Calculated properties

Formula; Symmetry; Functional; Mass per unit volume [g cm⁻³]; Formation energy with respect to competing phases [meV atom⁻¹]; Cohesion energy [eV/atom]
cesium hexafluoroantimonate; R3m, #160; PBE; 2.02; 36; 3.83